Computed values

## (1 1 0)-oriented tetragonal BeHgTe2 surface [I-42d, No. 122]
r2SCAN+rVV10 results
surface semi-local DFT electron affinity (EA): 3.80 eV
surface semilocal ionization energy: 5.19 eV

## Na$_{2}$TeO$_{3}$ (sodium tellurite) [P2$_{1}$/c], (100) surface plane
r2SCAN+rVV10 results
remark: about 0.5 eV more on a face of like energy
surface semi-local DFT electron affinity (EA): 1.20 eV
surface semilocal ionization energy: 4.79 eV